Computed values

HSE06 run on K2MgSiO4 [Pca21] finished: calculated least direct gap = 5.99 eV
GW (G₀W₀@r2SCAN) run on kyanite-type Al2GeO5 finished: calculated least direct gap = 7.50 eV, quasiparticle weight at valence top = 0.81, quasiparticle weight at conduction bottom = 0.85, calculated band gap with spin-orbit coupling = 7.40 eV, calculated least direct gap with spin-orbit coupling = 7.50 eV
HSE06 run on La2WC3 [Cmce] finished: calculated least direct gap = 0.49 eV, calculated band gap with spin-orbit coupling = 0.40 eV, calculated least direct gap with spin-orbit coupling = 0.49 eV
HSE06 run on CsSrTiBr6 [P1] finished: calculated least direct gap = 2.66 eV